Computed values

Q: What does AMSET without the carriers' screening of phonons (r2SCAN's bands fitted to HSE06's, with spin-orbit coupling) give for GaGe₂SbTe₆ [R3] (temperature: 600, bands: hse06, carriers: holes, doping: 19)?
A: The polar optical phonon (POP) fraction of intrinsic hole scattering at 600 K is 84 %, the inverse hole lifetime due to polar phonons in the impurity-free crystal at 600 K is 124.6 per ps, the AMSET electrical conductivity at 600 K for a hole concentration of 10¹⁹ cm⁻³ is 21 S/cm and the S (AMSET, p = 10¹⁹ cm⁻³, T = 600 K) is 480 μV/K.

Task: estimate the AMSET without the carriers' screening of phonons (r2SCAN's bands fitted to HSE06's, with spin-orbit coupling) result for chalcopyrite CdSnP₂.
Answer: polar optical phonon (POP) fraction of intrinsic hole scattering at 600 K 90 %, p-type power factor anisotropy at 600 K (AMSET, best-axis peak over worst-axis value at the same doping) 1.1, AMSET best-axis power factor S²σ at optimal hole doping at 600 K 42.4 μW/(cm K²), AMSET electrical conductivity at 600 K for a hole concentration of 10¹⁹ cm⁻³ 72 S/cm and AMSET-calculated mobility at 600 K for a hole concentration of 10¹⁹ cm⁻³ 45 cm²/Vs